Calculated properties

hexagonal Ag₁₂Al₅Ga (P6̄2m, no. 189) by r²SCAN+rVV10 -> conventional cell volume 292.6 Å³, number of formula units Z 1, volume per atom 16.25 Å³